[PBEsol] TiV3O8 [C2/m, #12] (remark: another spin order may be lower): total spin moment = 3.00 μB per formula unit
[LDA+SOC] V2STe3 [P-3m1, #164] (remark: another spin order may be lower): total spin moment = 1.37 μB per formula unit
[PBEsol] Ni8CAs [P4/mmm, #123] (remark: another spin order may be lower): total spin moment = 1.74 μB per formula unit
[PBEsol] SrTl7 [Fm-3m, #225]: total spin moment = 0.00 μB per formula unit
[PBEsol] MoMn [P4/mmm]: total spin moment = 0.00 μB per formula unit
[r2SCAN+rVV10] NaZn2GaSe4 [I-4, #82]: total spin moment = 0.00 μB per formula unit
[r²SCAN] PtPdCo6Si4 [Pm, #6] (remark: another spin order may be lower): total spin moment = 4.73 μB per formula unit
[r²SCAN] La3HgO2 [Immm, #71]: total spin moment = 0.00 μB per formula unit
[PBEsol] Ti6IrCo [I4/mmm] (remark: another spin order may be lower): total spin moment = 0.62 μB per formula unit
[r²SCAN] double perovskite Ba2DyTaO6 [I4/m, #87] (remark: 4f moments left out): total spin moment = 0.00 μB per formula unit
[r²SCAN] ZrVIr [Amm2, #38]: total spin moment = 0.00 μB per formula unit
[PBE] Ni3S8 [R-3, #148]: total spin moment = 0.00 μB per formula unit
[r2SCAN+rVV10] LaIr4Sn3Sb9 [R3, #146]: total spin moment = 0.00 μB per formula unit
[r2SCAN+rVV10] K6Na3AlSb4 [P6_3/mmc, #194]: total spin moment = 0.00 μB per formula unit
[r²SCAN] CaLaYHfCON2 [P4/nmm, #129]: total spin moment = 0.00 μB per formula unit
[r²SCAN] Zr3Fe5Co3Al [R3m]: total spin moment = 13.1 μB per formula unit
[r²SCAN] BaTi2Cr2O9 [Pmmn, #59] (remark: another spin order may be lower): total spin moment = 4.00 μB per formula unit
[r2SCAN+rVV10] Ti3PdN [I4/mcm, #140]: total spin moment = 0.00 μB per formula unit
[HSE06] PbFCl-type CaBrF: total spin moment = 0.00 μB per formula unit
[r²SCAN] Ca5Bi3Ti3Ta5O28 [P1, #1]: total spin moment = 0.00 μB per formula unit
[r²SCAN] Zr3CoZn [P4/mmm] (remark: the magnetic order is undecided): total spin moment = 0.98 μB per formula unit
[HSE06] MnRh2Al3 [P4/mmm, #123]: total spin moment = 2.90 μB per formula unit
[r²SCAN] Ho2AlSi2 [Immm, #71] (remark: 4f moments left out): total spin moment = 0.00 μB per formula unit
[r²SCAN] CsPb2F5 [I4/mmm, #139]: total spin moment = 0.00 μB per formula unit
[r²SCAN] KCu4F8 [C2/m, #12]: total spin moment = 3.00 μB per formula unit
[r2SCAN+U] Ti2VO6 [P4_2/mnm, #136]: total spin moment = 0.00 μB per formula unit
[PBEsol] CoSe [P4/nmm, #129]: total spin moment = 0.00 μB per formula unit
[r2SCANh] TbPdAs [Pnma, #62] (remark: 4f moments left out): total spin moment = 0.00 μB per formula unit
[PBE] HfCo3Al2 [P6/mmm] (remark: another spin order may be lower): total spin moment = 0.62 μB per formula unit
[r²SCAN] Y2PdGa [P2_1/m, #11]: total spin moment = 0.00 μB per formula unit
[r²SCAN] Sr2Ag9Ga8 [R-3m, #166]: total spin moment = 0.00 μB per formula unit
[r²SCAN] Sr2AgBiS4 [Cmmm, #65]: total spin moment = 0.00 μB per formula unit